Computed values

| Formula | Symmetry | Theory | Remark | Result |
|---|---|---|---|---|
| Cd1 P2 | I4₁22 | HSE06 hybrid DFT | - | net moment per formula unit 0.00 μB |
| Cr2 O4 Sn1 | Ama2 | PBE+U | another spin order may be lower | net moment per formula unit 6.00 μB |
| Ba1 F4 Mg1 | Cmcm | r2SCAN+rVV10 | - | magnetic moment per formula unit 0.00 μB |
| magnesiochromite (MgCr₂O₄) | - | BLYP | in its own antiferromagnetic order | total magnetic moment per formula unit 0.00 μB |
| Al2 Ga1 O12 P3 | C2 | r2SCAN meta-GGA | - | magnetic moment 0.00 μB/formula unit |
| Ag1 Cd1 Hg1 In1 S4 | I4̄ | r2SCAN+rVV10 | - | net moment 0.00 μB/formula unit |
| Eu2 O6 Ti1 Zr1 | P4/mmm | DFT-LDA | another spin order may be lower | magnetic moment 13.77 μB per formula unit |
| Lu2 Rh1 Tl1 | P4/mmm | r2SCAN+rVV10 | - | magnetic moment 0.00 μB per formula unit |
| Cr2 O8 Rb1 Ru1 | C2/m | r2SCAN meta-GGA | - | total spin moment per formula unit 0.00 μB |
| LaP | P63/mmc | r2SCAN meta-GGA | - | total spin moment per formula unit 0.00 μB |
| Ag2 Mn1 O8 Ra1 V2 | P3̄ | r2SCAN+U | the magnetic order is undecided | magnetic moment per formula unit 5.00 μB |
| Cr2 Li3 O6 V1 | C2/m | r2SCAN+U | - | net magnetic moment 0.00 μB/formula unit |